First-principles data

LiWCl$_{6}$ in P1, triclinic; r2SCAN+U+rVV10; hull distance: 0.0 meV per atom; D$_{calc}$: 3.58 g/cm3
Na$_{4}$ZrMo$_{4}$O$_{16}$ in I4$_{1}$/a, tetragonal; DFT-r2SCAN; hull distance: 0.0 meV per atom; cohesive energy E$_{c}$: 5.52 eV per atom; D$_{calc}$: 3.85 g/cm3
Mg3In2Se6 in R3; r2SCAN+rVV10; hull distance: 39 meV per atom; cohesive energy E$_{c}$: 3.53 eV per atom; D$_{calc}$: 4.23 g/cm3
Fr$_{3}$NpF$_{7}$ in Cm, monoclinic; r2SCAN+U; hull distance: 0.0 meV per atom; D$_{calc}$: 6.09 g/cm3
CsLaCuO$_{3}$ in C2/m, monoclinic; DFT-r2SCAN; hull distance: 16 meV per atom; cohesive energy E$_{c}$: 5.01 eV per atom; D$_{calc}$: 6.10 g/cm3
Rb2InSnBr5 in Cmc21; r2SCAN+rVV10; hull distance: 70 meV per atom; cohesive energy E$_{c}$: 2.99 eV per atom; D$_{calc}$: 4.17 g/cm3; formation enthalpy with spin-orbit coupling: -1.300 eV per atom
C15H16N2OS in P21; r2SCAN+rVV10; hull distance: 216 meV per atom; cohesive energy E$_{c}$: 4.86 eV per atom; D$_{calc}$: 1.40 g/cm3
GdB$_{6}$O$_{9}$(OH)$_{3}$ in R3c, rhombohedral; DFT-r2SCAN; hull distance: 0.0 meV per atom; cohesive energy E$_{c}$: 6.20 eV per atom; D$_{calc}$: 3.26 g/cm3